crystal & space group & theory & result \\
\hline
Gd3SbO7 & Cmcm & r²SCAN & modulus of rigidity (G) 89 GPa; Young's modulus 227 GPa \\
InPF6 & R-3m & r²SCAN & Fröhlich α (electrons) 10.3; hole Fröhlich coupling constant 16.5; average ħω_LO 21 meV \\